DFT results

compound  space group  functional  result
aluminium arsenide (AlAs)  P6₃mc, hexagonal  DFT (PBE)  unit cell volume (Z = 2) 74.58 Å³
tungsten(IV) telluride (WTe₂)  P6₃mc, hexagonal  rev-vdW-DF2  unit-cell volume 150.7 Å³; number of formula units Z 2
Nb₅CrW₄  Cm, monoclinic  r2SCAN meta-GGA  volume of the conventional unit cell (20 atoms) 328.9 Å³; volume per atom 16.44 Å³
ZrTi2Ni9  R-3m  r²SCAN+SOC  conventional cell volume (hexagonal axes, Z = 3) 427.5 Å³
α-Cd3P2  P42/nmc  r²SCAN+D4  unit cell volume (Z = 8) 940.4 Å³
thallium arsenic selenide (Tl₃AsSe₃)  R3m, rhombohedral  WC  cell volume V (hexagonal axes, Z = 3) 580.4 Å³
hexagonal-diamond germanium  -  DFT-LDA  volume of the unit cell 89.11 Å³; number of atoms in the cell 4
V₄Al₅  C2/m, monoclinic  r2SCAN meta-GGA  unit cell volume (18 atoms) 265.5 Å³; volume per atom 14.75 Å³
Sr₂ZrSnS₆  P-3m1, trigonal  SevenNet-0 (machine-learned potential)  unit cell volume (10 atoms) 254.3 Å³; volume per atom 25.43 Å³
SrCa3O4  R-3m  r2SCAN meta-GGA  cell volume (hexagonal axes) 350.2 Å³; number of formula units Z 3; volume per atom 14.59 Å³
niobium(III) nitride (NbN)  Fm-3m, cubic  DFT-LDA  conventional cell volume (8 atoms) 82.72 Å³; volume per atom 10.34 Å³
BaMg2MnH8  P-3m1  r2SCAN meta-GGA  conventional cell volume 127.1 Å³; number of formula units Z 1
La₆Co₂Pd  P-31c, trigonal  MACE-MPA-0 (machine-learned potential)  cell volume (18 atoms) 598.2 Å³
Zn₂Al₂Se₃Te₂  P-3m1, trigonal  vdW-DF3-opt2  volume of the conventional unit cell (Z = 1) 225.6 Å³
half-Heusler TaIrGe  -  DFT (PBE)  cell volume V (Z = 4) 218.4 Å³
In3AsSb2  P-4m2  OFR2  unit cell volume 386.9 Å³; number of atoms in the cell 12; volume per atom 32.24 Å³